First-principles data

Calculations on Rb<sub>2</sub>Y<sub>2</sub>SnS<sub>6</sub> (C2/m) with r2SCAN+rVV10 shifted to the HSE06 gap yield a refractive index n for 589 nm light polarised normal to (001) of 2.19, an index of refraction along a at a wavelength of 589 nm of 2.43 and a refractive index n<sub>b</sub> at 589 nm of 2.43.
With PBEsol, we obtain for In4AsPSb2 (I-4) (+1% uniaxial strain along [001]) an E<sub>strain</sub> of 0.406 meV/atom and a uniaxial tensile stress (negative in compression) of 0.416 GPa.